We ran PBE on Co2ErPrSi4 (Immm) and found that its conventional cell volume (32 atoms) is 541.1 Å³.